## Pt2 Sc1 Si3 (#12)
DFT-r2SCAN results
imaginary part of the dielectric constant due to interband transitions at 3 eV: 17
imaginary part of the dielectric constant due to interband transitions at 5 eV: 11

## Mg1 Sc1 Zn1 Zr1 (#216)
DFT-r2SCAN results
imaginary part of the dielectric constant due to interband transitions at 0.5 eV: 58
imaginary part of the dielectric constant due to interband transitions at 0.75 eV: 44
imaginary part of the dielectric constant due to interband transitions at 1 eV: 32
imaginary part of the dielectric constant due to interband transitions at 1.25 eV: 29
imaginary part of the dielectric constant due to interband transitions at 1.5 eV: 24
imaginary part of the dielectric constant due to interband transitions at 2 eV: 16

## Hf4 Rh3 Zn1 (#139)
DFT-r2SCAN results
imaginary part of the dielectric constant due to interband transitions at 3 eV: 9.3
imaginary part of the dielectric constant due to interband transitions at 5 eV: 14

## Ga1 Nb1 Ti1 (#194)
DFT-r2SCAN results
imaginary part of the dielectric constant due to interband transitions at 0.5 eV: 68
imaginary part of the dielectric constant due to interband transitions at 0.75 eV: 38
imaginary part of the dielectric constant due to interband transitions at 1 eV: 35
imaginary part of the dielectric constant due to interband transitions at 1.25 eV: 35
imaginary part of the dielectric constant due to interband transitions at 1.5 eV: 26
imaginary part of the dielectric constant due to interband transitions at 2 eV: 31

## Fe4Co (R-3m)
DFT-r2SCAN results
imaginary part of the dielectric constant due to interband transitions at 3 eV: 16
imaginary part of the dielectric constant due to interband transitions at 5 eV: 5.8

## Ba1 Bi2 Pd2 (#139)
r²SCAN+rVV10 results
imaginary part of the dielectric constant due to interband transitions at 3 eV: 7.6
imaginary part of the dielectric constant due to interband transitions at 5 eV: 8.8

## CaMg2Au2 (I4/mmm)
DFT-r2SCAN results
imaginary part of the dielectric constant due to interband transitions at 3 eV: 3.9
imaginary part of the dielectric constant due to interband transitions at 5 eV: 4.5

## Ir8 Mg1 Y3 (#160)
DFT-r2SCAN results
imaginary part of the dielectric constant due to interband transitions at 0.5 eV: 81
imaginary part of the dielectric constant due to interband transitions at 0.75 eV: 77
imaginary part of the dielectric constant due to interband transitions at 1 eV: 59
imaginary part of the dielectric constant due to interband transitions at 1.25 eV: 50
imaginary part of the dielectric constant due to interband transitions at 1.5 eV: 43
imaginary part of the dielectric constant due to interband transitions at 2 eV: 38

## Hf2 N2 Sc1 (#71)
DFT-r2SCAN results
imaginary part of the dielectric constant due to interband transitions at 0.5 eV: 29
imaginary part of the dielectric constant due to interband transitions at 0.75 eV: 24
imaginary part of the dielectric constant due to interband transitions at 1 eV: 20
imaginary part of the dielectric constant due to interband transitions at 1.25 eV: 17
imaginary part of the dielectric constant due to interband transitions at 1.5 eV: 14
imaginary part of the dielectric constant due to interband transitions at 2 eV: 11

## Ca1 Ga2 Sb2 (#194)
r²SCAN+rVV10 results
imaginary part of the dielectric constant due to interband transitions at 0.5 eV: 0.06
imaginary part of the dielectric constant due to interband transitions at 0.75 eV: 0.19
imaginary part of the dielectric constant due to interband transitions at 1 eV: 0.74
imaginary part of the dielectric constant due to interband transitions at 1.25 eV: 1.6
imaginary part of the dielectric constant due to interband transitions at 1.5 eV: 2.8
imaginary part of the dielectric constant due to interband transitions at 2 eV: 8.2

## Mo2 Ti1 V1 (#123)
DFT-r2SCAN results
imaginary part of the dielectric constant due to interband transitions at 0.5 eV: 77
imaginary part of the dielectric constant due to interband transitions at 0.75 eV: 47
imaginary part of the dielectric constant due to interband transitions at 1 eV: 27
imaginary part of the dielectric constant due to interband transitions at 1.25 eV: 24
imaginary part of the dielectric constant due to interband transitions at 1.5 eV: 25
imaginary part of the dielectric constant due to interband transitions at 2 eV: 24

## BaAgZnSb2 (I-4m2)
r²SCAN+rVV10 results
imaginary part of the dielectric constant due to interband transitions at 0.5 eV: 31
imaginary part of the dielectric constant due to interband transitions at 0.75 eV: 13
imaginary part of the dielectric constant due to interband transitions at 1 eV: 8.3
imaginary part of the dielectric constant due to interband transitions at 1.25 eV: 8.7
imaginary part of the dielectric constant due to interband transitions at 1.5 eV: 9.0
imaginary part of the dielectric constant due to interband transitions at 2 eV: 11

## Ga2 In1 Pt1 (#63)
DFT-r2SCAN results
imaginary part of the dielectric constant due to interband transitions at 0.5 eV: 36
imaginary part of the dielectric constant due to interband transitions at 0.75 eV: 34
imaginary part of the dielectric constant due to interband transitions at 1 eV: 46
imaginary part of the dielectric constant due to interband transitions at 1.25 eV: 39
imaginary part of the dielectric constant due to interband transitions at 1.5 eV: 40
imaginary part of the dielectric constant due to interband transitions at 2 eV: 39

## SrMgPtZn2 (Imm2)
DFT-r2SCAN results
imaginary part of the dielectric constant due to interband transitions at 0.5 eV: 74
imaginary part of the dielectric constant due to interband transitions at 0.75 eV: 80
imaginary part of the dielectric constant due to interband transitions at 1 eV: 46
imaginary part of the dielectric constant due to interband transitions at 1.25 eV: 27
imaginary part of the dielectric constant due to interband transitions at 1.5 eV: 18
imaginary part of the dielectric constant due to interband transitions at 2 eV: 11

## Sr2RhZn4Ga3 (P-4m2)
DFT-r2SCAN results
imaginary part of the dielectric constant due to interband transitions at 0.5 eV: 61
imaginary part of the dielectric constant due to interband transitions at 0.75 eV: 60
imaginary part of the dielectric constant due to interband transitions at 1 eV: 30
imaginary part of the dielectric constant due to interband transitions at 1.25 eV: 26
imaginary part of the dielectric constant due to interband transitions at 1.5 eV: 26
imaginary part of the dielectric constant due to interband transitions at 2 eV: 15

## K2 S1 Sb2 Sc2 (#139)
r²SCAN+rVV10 results
imaginary part of the dielectric constant due to interband transitions at 3 eV: 8.1
imaginary part of the dielectric constant due to interband transitions at 5 eV: 3.7

## Ag5BS4 (Pmmn)
DFT-r2SCAN results
imaginary part of the dielectric constant due to interband transitions at 0.5 eV: 0.01
imaginary part of the dielectric constant due to interband transitions at 0.75 eV: 0.11
imaginary part of the dielectric constant due to interband transitions at 1 eV: 0.98
imaginary part of the dielectric constant due to interband transitions at 1.25 eV: 2.7
imaginary part of the dielectric constant due to interband transitions at 1.5 eV: 4.4
imaginary part of the dielectric constant due to interband transitions at 2 eV: 3.9

## Cu2 O4 S2 Sb2 Y1 (#139)
r²SCAN+rVV10 results
imaginary part of the dielectric constant due to interband transitions at 3 eV: 3.7
imaginary part of the dielectric constant due to interband transitions at 5 eV: 5.8

## O1 Sc6 Sn2 (#225)
DFT-r2SCAN results
imaginary part of the dielectric constant due to interband transitions at 3 eV: 11
imaginary part of the dielectric constant due to interband transitions at 5 eV: 9.2

## Ag3 Ba2 Bi4 Zn1 (#115)
r²SCAN+rVV10 results
imaginary part of the dielectric constant due to interband transitions at 3 eV: 13
imaginary part of the dielectric constant due to interband transitions at 5 eV: 6.0

## B2 Fe1 Ni3 (#42)
DFT-r2SCAN results
imaginary part of the dielectric constant due to interband transitions at 0.5 eV: 70
imaginary part of the dielectric constant due to interband transitions at 0.75 eV: 47
imaginary part of the dielectric constant due to interband transitions at 1 eV: 34
imaginary part of the dielectric constant due to interband transitions at 1.25 eV: 27
imaginary part of the dielectric constant due to interband transitions at 1.5 eV: 26
imaginary part of the dielectric constant due to interband transitions at 2 eV: 22

## YbAgBi (P63mc)
r²SCAN+rVV10 results
imaginary part of the dielectric constant due to interband transitions at 3 eV: 24
imaginary part of the dielectric constant due to interband transitions at 5 eV: 6.5

## Ni2 Pt1 Zn2 (#12)
DFT-r2SCAN results
imaginary part of the dielectric constant due to interband transitions at 3 eV: 11
imaginary part of the dielectric constant due to interband transitions at 5 eV: 7.0

## Ag6 Sn1 Zn5 (#10)
DFT-r2SCAN results
imaginary part of the dielectric constant due to interband transitions at 3 eV: 9.0
imaginary part of the dielectric constant due to interband transitions at 5 eV: 3.1

## Pt1 Ti1 Zn1 (#194)
DFT-r2SCAN results
imaginary part of the dielectric constant due to interband transitions at 0.5 eV: 44
imaginary part of the dielectric constant due to interband transitions at 0.75 eV: 69
imaginary part of the dielectric constant due to interband transitions at 1 eV: 60
imaginary part of the dielectric constant due to interband transitions at 1.25 eV: 46
imaginary part of the dielectric constant due to interband transitions at 1.5 eV: 33
imaginary part of the dielectric constant due to interband transitions at 2 eV: 28

## La4In5 (P63/mcm)
DFT-r2SCAN results
imaginary part of the dielectric constant due to interband transitions at 0.5 eV: 91
imaginary part of the dielectric constant due to interband transitions at 0.75 eV: 66
imaginary part of the dielectric constant due to interband transitions at 1 eV: 47
imaginary part of the dielectric constant due to interband transitions at 1.25 eV: 36
imaginary part of the dielectric constant due to interband transitions at 1.5 eV: 31
imaginary part of the dielectric constant due to interband transitions at 2 eV: 18

## Pt1 Rh2 Sc5 (#140)
DFT-r2SCAN results
imaginary part of the dielectric constant due to interband transitions at 3 eV: 16
imaginary part of the dielectric constant due to interband transitions at 5 eV: 7.5

## BaAuZnSn2 (I-4m2)
DFT-r2SCAN results
imaginary part of the dielectric constant due to interband transitions at 0.5 eV: 33
imaginary part of the dielectric constant due to interband transitions at 0.75 eV: 12
imaginary part of the dielectric constant due to interband transitions at 1 eV: 8.0
imaginary part of the dielectric constant due to interband transitions at 1.25 eV: 14
imaginary part of the dielectric constant due to interband transitions at 1.5 eV: 17
imaginary part of the dielectric constant due to interband transitions at 2 eV: 22

## Al1 Cs1 Si1 (#129)
r²SCAN+rVV10 results
imaginary part of the dielectric constant due to interband transitions at 0.5 eV: 0.45
imaginary part of the dielectric constant due to interband transitions at 0.75 eV: 2.3
imaginary part of the dielectric constant due to interband transitions at 1 eV: 6.8
imaginary part of the dielectric constant due to interband transitions at 1.25 eV: 4.9
imaginary part of the dielectric constant due to interband transitions at 1.5 eV: 3.2
imaginary part of the dielectric constant due to interband transitions at 2 eV: 5.6

## Mg1 Ni9 Ta2 (#123)
DFT-r2SCAN results
imaginary part of the dielectric constant due to interband transitions at 0.5 eV: 8.4
imaginary part of the dielectric constant due to interband transitions at 0.75 eV: 19
imaginary part of the dielectric constant due to interband transitions at 1 eV: 38
imaginary part of the dielectric constant due to interband transitions at 1.25 eV: 47
imaginary part of the dielectric constant due to interband transitions at 1.5 eV: 56
imaginary part of the dielectric constant due to interband transitions at 2 eV: 39

## Er3 P4 Pd7 (#12)
DFT-r2SCAN results
imaginary part of the dielectric constant due to interband transitions at 3 eV: 12
imaginary part of the dielectric constant due to interband transitions at 5 eV: 7.0

## ScZrAu2Zn2 (P-3m1)
DFT-r2SCAN results
imaginary part of the dielectric constant due to interband transitions at 3 eV: 10
imaginary part of the dielectric constant due to interband transitions at 5 eV: 11